Within r2SCAN, LaPdIn2 [Cmcm] is found to have a heat capacity at constant volume (50 K) of 52.4 J/(mol K), a heat capacity at constant volume (100 K) of 82.8 J/(mol K), a heat capacity at constant volume (200 K) of 95.2 J/(mol K), a heat capacity at constant volume (298 K) of 97.6 J/(mol K), a heat capacity at constant volume (600 K) of 99.2 J/(mol K) and a heat capacity at constant volume (1000 K) of 99.6 J/(mol K).
Within r2SCAN, FeRh2Pd [P4/mmm] is found to have an E$_{hull}$ of 89 meV atom⁻¹, a crystal binding energy relative to isolated atoms of 4.96 eV per atom, a D(E$_{F}$) of 1.16 per eV per atom, a bare electronic specific heat coefficient γ of 10.92 mJ/(mol K²) and a density ρ of 11.12 g/cm³.
Within r2SCAN, AlNTiY$_{2}$ [P4/mmm, No. 123] is found to have an E$_{hull}$ of 69 meV atom⁻¹, a crystal binding energy relative to isolated atoms of 5.26 eV per atom, a D(E$_{F}$) of 0.36 per eV per atom, a bare electronic specific heat coefficient γ of 4.30 mJ/(mol K²) and a density ρ of 4.57 g/cm³.
CaMn$_{2}$O$_{4}$ [Pbcm, No. 57] was studied in r2SCAN+U, where its phonon contribution to the entropy (T = 50 K) equals 4.9 J/(mol K), its phonon contribution to the entropy (T = 100 K) equals 24.5 J/(mol K), its phonon contribution to the entropy (T = 200 K) equals 77.7 J/(mol K), its phonon contribution to the entropy (T = 298 K) equals 126.0 J/(mol K), its phonon contribution to the entropy (T = 600 K) equals 231.7 J/(mol K) and its phonon contribution to the entropy (T = 1000 K) equals 316.4 J/(mol K).
As$_{2}$AuSb$_{2}$ [C2/m, No. 12] was studied in r2SCAN+rVV10, where its E$_{hull}$ equals 100 meV atom⁻¹, its crystal binding energy relative to isolated atoms equals 3.04 eV per atom, its D(E$_{F}$) equals 0.30 per eV per atom, its bare electronic specific heat coefficient γ equals 3.60 mJ/(mol K²), its density ρ equals 8.32 g/cm³ and its formation energy per atom including spin-orbit coupling equals 0.067 eV per atom.
Within r2SCAN, Au$_{2}$La$_{3}$Sn$_{4}$ [C2/m, No. 12] is found to have an E$_{hull}$ of 19 meV atom⁻¹, a crystal binding energy relative to isolated atoms of 4.38 eV per atom, a D(E$_{F}$) of 0.52 per eV per atom, a bare electronic specific heat coefficient γ of 11.16 mJ/(mol K²), a density ρ of 8.41 g/cm³ and a formation energy per atom including spin-orbit coupling of -0.872 eV per atom.
Ga$_{3}$Ru$_{4}$Sc [Pmmm, No. 47] was studied in r2SCAN, where its E$_{hull}$ equals 25 meV atom⁻¹, its crystal binding energy relative to isolated atoms equals 5.15 eV per atom, its D(E$_{F}$) equals 0.61 per eV per atom, its bare electronic specific heat coefficient γ equals 11.44 mJ/(mol K²) and its density ρ equals 9.66 g/cm³.
Sb$_{4}$Se$_{3}$ [R$\bar{3}$m, No. 166] was studied in r2SCAN+rVV10, where its heat capacity at constant volume (50 K) equals 91.7 J/(mol K), its heat capacity at constant volume (100 K) equals 142.8 J/(mol K), its heat capacity at constant volume (200 K) equals 165.2 J/(mol K), its heat capacity at constant volume (298 K) equals 170.1 J/(mol K), its heat capacity at constant volume (600 K) equals 173.6 J/(mol K) and its heat capacity at constant volume (1000 K) equals 174.3 J/(mol K).
Zr4AlC2Bi [P-6m2] was studied in r2SCAN, where its E$_{hull}$ equals 45 meV atom⁻¹, its crystal binding energy relative to isolated atoms equals 6.22 eV per atom, its D(E$_{F}$) equals 0.27 per eV per atom, its bare electronic specific heat coefficient γ equals 5.12 mJ/(mol K²), its density ρ equals 7.18 g/cm³ and its formation energy per atom including spin-orbit coupling equals -0.732 eV per atom.
Al$_{4}$C$_{2}$Ge [Fd$\bar{3}$m, No. 227] was studied in PET-MAD, harmonic, on a structure that the potential relaxed and DFT didn't, where its first phononic band gap edge ratio from a machine-learned interatomic potential (upper/lower, 1 when there is no gap) equals 1.12, its ZPE (MLIP) equals 68.2 meV atom⁻¹ and its vibrational contribution to the entropy at T = 298 K (ML potential) equals 122.5 J/(mol K).
Within r2SCAN, quasi-harmonic to first order, at constant pressure, with the electrons' part, if any, CaO$_{8}$Te$_{3}$ [C2/c, No. 15] is found to have a heat capacity at constant pressure at 300 K (r2SCAN) of 230 J/(mol K).
NbO$_{4}$Sc [I4$_{1}$/a, No. 88] was studied in r2SCAN, where its phonon contribution to the entropy (T = 50 K) equals 6.6 J/(mol K), its phonon contribution to the entropy (T = 100 K) equals 25.8 J/(mol K), its phonon contribution to the entropy (T = 200 K) equals 70.8 J/(mol K), its phonon contribution to the entropy (T = 298 K) equals 111.0 J/(mol K), its phonon contribution to the entropy (T = 600 K) equals 199.2 J/(mol K) and its phonon contribution to the entropy (T = 1000 K) equals 271.8 J/(mol K).